Simulation summary

Ti6Ru5Rh intermetallic [Immm, no. 71] was studied in DFT (r2SCAN), where its formation energy equals -0.83 eV/atom.
Within r2SCAN+U, Na3Fe2O6 (sodium iron oxide) [C2, no. 5] is found to have an electron effective mass of 8.20 m_e.
Within MACE-MPA-0 (machine-learned potential), ordered In0.8Al0.2P0.8Sb0.2 [R3m, no. 160] (under uniaxial strain of -0.5% in the [0001] direction) is found to have a volume of 26.9 Å³/atom.
The (010) surface of KSr2RuO5 [Immm] (6.1 Å film) was studied in PBEsol+DMFT (remark: not the ground state), where its largest lasting moment of a d shell in the paramagnet equals 2.266 μB and its largest instantaneous moment of a d shell equals 2.599 μB.
Within DFT (r2SCAN), Zr5O2N5 [C2/m] is found to have a plasma frequency of 2.82 eV, a rms Fermi velocity of 6.54 ×10⁵ m/s, a resistivity times mean free path of 41.1 ×10⁻¹⁶ Ω m², a lowest plasma frequency of 1.34 eV, a highest plasma frequency of 4.24 eV and a resistivity times mean free path along best axis of 18.7 ×10⁻¹⁶ Ω m².
Within DFT (r2SCAN), Zr2GaSb (zirconium gallium antimonide) [P21/m, no. 11] is found to have a formation energy of -0.71 eV/atom.
Within DFT (r2SCAN), EuCuP [P63/mmc] is found to have a shear modulus of 56.6 GPa, a Young's modulus of 137 GPa, a Poisson ratio of 0.21, a density of 7.03 g/cm³, a hydrostatic bulk modulus of 78.3 GPa and a universal anisotropy index of 0.24.
Within DFT (r2SCAN), ordered CaHf0.5Zr0.5P2 [P2/m, no. 10] is found to have a bulk modulus of 87 GPa.
Mg(ClO3)2·2H2O [P21/c, no. 14] was studied in r2SCAN+rVV10, where its bulk modulus equals 26 GPa.
The (100) facet of La2Pd2Sn intermetallic [P4/mbm, no. 127] (film thickness 7.8 Å) was studied in DFT (PBEsol), where its surface energy equals 1.23 J/m2.
Within DD-RSH-CAM, F on the O site in Ti4Ba2O9F2 [C2/m, no. 12] (4i position, fractional coordinates 0.12, 0, 0.35) (remark: further charges may be stable) is found to have a transition level above valence band (+1/0) of 3.86 eV.
Within DFT (r2SCAN), moskvinite YNa2KSi6O15 (600 K) is found to have a frequency below which heat is carried in 100 nm grains (50%) of 55 cm-1.
Au(111) on TiSi2(001) (C54 structure) was studied in r2SCAN+rVV10, where its work of separation equals 2.62 J/m², its work of adhesion (at most twice the metal's surface energy) equals 2.45 J/m², its contact angle equals 0 degrees and its spacing equals 2.18 Å.
Within DFT (r2SCAN), β-Mg3As2 [P-3m1] is found to have a bulk modulus of 59 GPa.
ordered In0.5GaAl0.5O3 [R-3, no. 148] was studied in SevenNet-l3i5 (machine-learned potential), where its formation energy equals -1.98 eV/atom.
Within hybrid DFT (HSE06), CsRbHOCl [P1] (+0.75% biaxial strain in the (001) plane) is found to have a computed smallest direct gap of 4.697 eV.